Calculated properties

Within vdW-DF2, Al₈Nb₃ (100) in C2/m, monoclinic (9.2 Å film) is found to have a work function of 3.85 eV.
BIr₂ in P2₁/m, monoclinic was studied in r²SCAN, where its volume equals 12.4 Å³/atom.
Within r²SCAN, ordered Cs₀.₅Na₀.₅H in P4/nmm, tetragonal is found to have a quadrupole coupling size (Na) of 0.769 MHz and a highest NQR line (Na) of 0.384 MHz.
Within r2SCAN with HSE06 band edges, an Ag vacancy in Ag₂In₂S₅Zn in Cm, monoclinic (site 2a at 0.21 0 0.21) is found to have a transition level above valence band (0/-1) of 0.11 eV and a transition level below conduction band (0/-1) of 1.13 eV.
Within r²SCAN, In₄NiY in Cmcm, orthorhombic is found to have a states at the Fermi level of 0.30 per eV per atom.
Al₅TaTi₄ in P4/mmm, tetragonal was studied in EAM (force field) (remark: doubtful: it relaxed to a cell whose proportions differ from the given one's by over 8%; without LO-TO splitting), where its highest zone-center phonon frequency equals 282 cm-1.
MnGaAl in P4/nmm was studied in r²SCAN, where its volume equals 14.9 Å³/atom.
InMnS₇Y₃ in P6₃, hexagonal (at 300 K) was studied in r²SCAN, where its frequency below which heat is carried in 100 nm grains (50%) equals 42 cm-1 and its frequency below which heat is carried in 100 nm grains (90%) equals 130 cm-1.
Li3Cr2TiS6 in C2/m was studied in r²SCAN, where its energy above hull equals 23 meV/atom, its cohesive energy equals 4.23 eV/atom and its density equals 3.16 g/cm³.
Within r2SCAN+rVV10 shifted to the HSE06 gap, C₁₆H₁₂B₂Mn₂O₆ in P2₁/c, monoclinic is found to have an onset of direct absorption at 1 per μm of 4.36 eV, a computed onset above band gap of 0.00 eV, an onset of direct absorption at 10 per μm of 4.36 eV, a direct absorption at 589 nm of 0.00 per μm and an efficiency of an ideal solar cell 0.5 μm thick by direct absorption of 0.0 %.
C₂₀H₁₈Fe₃N₄O₁₈ in P1̄, triclinic was studied in r2SCAN+rVV10 shifted to the HSE06 gap, where its refractive index at 589 nm (at 57° from b) equals 0.53, its refractive index at 589 nm (at 21° from a) equals 1.67 and its refractive index at 589 nm (at 35° from c) equals 2.54.
Within r2SCAN+rVV10, C₁₈H₂₂Cl₄N₁₀O₃Re₂ in C2/m, monoclinic is found to have a field gradient Vzz (Re) of -17.7 ×10²¹ V/m², a field gradient's asymmetry (Re) of 0.00, a quadrupole coupling size (Re) of 829 MHz, a highest NQR line (Re) of 249 MHz, a field gradient Vzz (Cl) of 15.3 ×10²¹ V/m² and a field gradient's asymmetry (Cl) of 0.18.
Within r2SCAN+rVV10, β-Li₃Sb(100) deposited on cubic MgTe₂(100) is found to have a work of separation of 0.850 J/m², a shortest distance across of 2.66 Å and an interface dipole of -2.10 eV.
ordered ZnTe₀.₈S₀.₂ (010) in Imm2, orthorhombic was studied in r2SCAN+rVV10, where its surface energy equals 0.43 J/m2.
Within r2SCAN with HSE06 band edges, a Cu atom occupying a Mg lattice site in magnesium sulfate in Cmcm, orthorhombic is found to have an emission width at 300 K (hole capture at charge -1) of 0.75 eV.
Within r²SCAN, Er2Si2O7 in C2/m is found to have a rms displacement at 298 K (O, a) of 0.081 Å, a rms displacement at 298 K (O, b) of 0.095 Å and a rms displacement at 298 K (O, c) of 0.087 Å.
Within r²SCAN, GaNdPd in Pnma, orthorhombic is found to have a plasma energy of 3.3 eV, a root mean square Fermi speed of 0.38 ×10⁶ m/s, a coupling weighted logarithmic mean phonon energy of 8.7 meV, a coupling weighted root mean square phonon energy of 11 meV, a lambda times mean square phonon energy of 80 meV² and a phonon energy below which half of lambda lies of 9.2 meV.
Within r2SCAN with HSE06 band edges, a Cd vacancy in CdMg₅O₆ in C2/m, monoclinic (remark: further charges may be stable) is found to have an emission width at 300 K (electron capture at charge -1) of 0.73 eV.
Within r2SCAN+rVV10, Ba4TeSeAt2 in P2/m is found to have a states at Fermi level with spin-orbit coupling of 0.52 per eV per atom.
Cd₂O₆TeZn in R3, rhombohedral was studied in r2SCAN shifted to the HSE06 gap, where its computed onset above band gap equals 0.83 eV, its onset of direct absorption at 10 per μm equals 4.18 eV, its direct absorption at 589 nm equals 0.00 per μm and its efficiency of an ideal solar cell 0.5 μm thick by direct absorption equals 2.1 %.
Within r²SCAN, Sc4MgC2Sb in P-6m2 is found to have a nearest neighbours (Sc–C) of 2.28 Å, a nearest neighbours (Sc–Sb) of 3.08 Å and a nearest neighbours (Mg–Mg) of 3.37 Å.
Within r²SCAN, NdOSbZn in P4/nmm, tetragonal (at 300 K) is found to have a lattice thermal conductivity of 3.4 W/(m K), an isotopically pure lattice thermal conductivity of 3.5 W/(m K), a lattice thermal conductivity in 100 nm grains of 2.6 W/(m K), a lattice thermal diffusivity of 1.9 mm²/s, an isochoric heat capacity of 1.82 MJ/(m³ K) and a heat capacity weighted anharmonic linewidth percent of frequency of 2.5.
C18H6Ca3O12 in R-3 was studied in HSE, where its computed least direct gap equals 4.52 eV and its computed band gap with spin-orbit coupling equals 4.52 eV.
PrCuIn in P-62m was studied in r²SCAN, where its electrons per atom (filled shells, Pr 5d) equals 2.3, its band centre from the Fermi level (filled shells, Pr 5d) equals -1.95 eV, its electrons per atom (filled shells, Cu 3d) equals 9.7, its band centre from the Fermi level (filled shells, Cu 3d) equals -3.14 eV, its electrons per atom (filled shells, In 5s) equals 1.2 and its band centre from the Fermi level (filled shells, In 5s) equals -5.65 eV.
Within HISS, SrPb2O2Cl2 in C2/m is found to have a computed band gap of 3.76 eV.
Within DFT-LDA, Nb₂TaTi in Pmmm, orthorhombic is found to have a density of states within about 0.2 eV of the Fermi level of 1.562 states/eV per atom and a mean Fermi velocity of 4.209 10⁵ m/s.
P-type carriers in Bi₂OSe₂ in Cmc2₁, orthorhombic was studied in r2SCAN+SOC (remark: The undoped crystal's own electrons and holes change the coefficient by 10 μV/K or more up to 10¹⁸ per cm³ at 600 K and up to 10¹⁹ at 900 K, and the second set's often at heavier doping and lower temperature too. Those values, of which some even have their sign reversed, hang on the gap, and on giving electrons and holes the same relaxation time. r2SCAN usually makes a gap too narrow. HSE06 gives these bands a gap of 0.79 eV), where its highest power factor over relaxation time (300 K) equals 6.1 ×10¹⁰ W/(m K² s), its highest power factor over relaxation time (600 K) equals 19 ×10¹⁰ W/(m K² s) and its highest power factor over relaxation time (900 K) equals 31 ×10¹⁰ W/(m K² s).
Ni3PtSi4 in P21/m (at 600 K) was studied in r²SCAN, where its cubic forces at classical thermal displacements percent of harmonic equals 26, its four phonon percent of heat carrying phonons scattering equals 6 and its tunnelling percent of conductivity equals 9.
Within r2SCAN+rVV10, ordered Na₀.₈Li₀.₂Bi in P4/mmm, tetragonal is found to have a states at the Fermi level of 0.32 per eV per atom.
Within r²SCAN, SrAlSiN3 in P21 (at 600 K) is found to have a median free path (heat carriers) of 92 nm, a median speed (heat carriers) of 4.3 km/s and a median lifetime (heat carriers) of 15 ps.
AlB₅N₆ in P3m1, trigonal (-1.2% biaxial strain in the (10-10) plane) was studied in r²SCAN, where its volume equals 6.5 Å³/atom.
AgInSn₂ in P4/mmm, tetragonal was studied in HSE, where its computed band gap equals 0.00 eV.